* Mg₂Rh₅GeB₂ (space group P4/mbm, no. 127): DFT-r2SCAN hull distance 0.0 meV atom⁻¹, cohesion energy 5.37 eV per atom, N(EF) 0.19 per eV per atom, unrenormalized Sommerfeld coefficient γ0 4.5 mJ/(mol K²), mass per unit volume 8.62 g/cm3
* Cr₂C (space group Pbcn, no. 60): PBEsol+DMFT at 600 K with a fixed double counting relative DMFT spectral weight of the magnetic ions at the poorer gap edge (taken as 0 for no gap or a gap set by a wide band) 0.00 %, electronic heat capacity coefficient by DMFT 12.99 mJ/(mol K²)
* Hf₂MoB₆ (space group P6/mmm, no. 191): DFT-r2SCAN hull distance 71 meV atom⁻¹, cohesion energy 6.96 eV per atom, N(EF) 0.28 per eV per atom, unrenormalized Sommerfeld coefficient γ0 5.94 mJ/(mol K²), mass per unit volume 10.06 g/cm3, energy of formation including the spin-orbit interaction -0.792 eV per atom
* ScPd₃Ge₂ (space group C2/m, no. 12): DFT-r2SCAN hull distance 61 meV atom⁻¹, cohesion energy 4.70 eV per atom, N(EF) 0.51 per eV per atom, unrenormalized Sommerfeld coefficient γ0 7.20 mJ/(mol K²), mass per unit volume 8.42 g/cm3
* La₃HfAs₄ (space group Cmmm, no. 65): r2SCAN+rVV10 hull distance 55 meV atom⁻¹, cohesion energy 5.57 eV per atom, N(EF) 0.25 per eV per atom, unrenormalized Sommerfeld coefficient γ0 4.80 mJ/(mol K²), mass per unit volume 7.04 g/cm3, energy of formation including the spin-orbit interaction -1.615 eV per atom
* Hf₂FeCo₆ (space group C2/m, no. 12): PBEsol+DMFT linear specific heat coefficient γ 120.06 mJ/(mol K²)
* SrCu₆Al₆ (space group Immm, no. 71): DFT-r2SCAN hull distance 78 meV atom⁻¹, cohesion energy 3.86 eV per atom, N(EF) 0.28 per eV per atom, unrenormalized Sommerfeld coefficient γ0 8.5 mJ/(mol K²), mass per unit volume 5.44 g/cm3
* Co₃Pt₂Cu (space group C2/m, no. 12), biaxially strained by -1.5% in the (001) plane: PBEsol+DMFT linear specific heat coefficient γ 109.32 mJ/(mol K²)
* La₄CSe₃ (space group P2/c, no. 13): r2SCAN+rVV10 hull distance 5 meV atom⁻¹, cohesion energy 5.87 eV per atom, N(EF) 0.41 per eV per atom, unrenormalized Sommerfeld coefficient γ0 7.76 mJ/(mol K²), mass per unit volume 6.30 g/cm3
* ScMgCo (space group I4mm, no. 107): DFT-r2SCAN hull distance 115 meV atom⁻¹, cohesion energy 3.57 eV per atom, N(EF) 0.44 per eV per atom, unrenormalized Sommerfeld coefficient γ0 3.12 mJ/(mol K²), mass per unit volume 3.94 g/cm3
* Y3AuTe2 (space group Fddd): r2SCAN+rVV10 hull distance 45 meV atom⁻¹, cohesion energy 4.99 eV per atom, N(EF) 0.70 per eV per atom, unrenormalized Sommerfeld coefficient γ0 9.90 mJ/(mol K²), mass per unit volume 7.06 g/cm3, energy of formation including the spin-orbit interaction -1.362 eV per atom
* ScMnCoSi₂ (space group I-4m2, no. 119): DFT-r2SCAN hull distance 26 meV atom⁻¹, cohesion energy 4.89 eV per atom, N(EF) 0.40 per eV per atom, unrenormalized Sommerfeld coefficient γ0 4.70 mJ/(mol K²), mass per unit volume 5.01 g/cm3